Simulation summary

r²SCAN gives La2MgRuC [#123] a V_zz(La) of -28.4 ×10²¹ V/m², an EFG asymmetry parameter η at the La site of 0.50, an absolute value of the nuclear quadrupole coupling constant of lanthanum of 141 MHz, a frequency of the uppermost La NQR line of 29.5 MHz, a V_zz(Mg) of -0.86 ×10²¹ V/m² and an EFG asymmetry parameter η at the Mg site of 0.00.
r2SCAN+rVV10 predicts that Na8Sb2S [#12] has a V_zz(Sb) of -6.35 ×10²¹ V/m², an EFG asymmetry parameter η at the Sb site of 0.31, an absolute value of the nuclear quadrupole coupling constant of antimony of 83.4 MHz, a frequency of the uppermost Sb NQR line of 24.5 MHz, a V_zz(S) of 2.20 ×10²¹ V/m² and an EFG asymmetry parameter η at the S site of 0.38.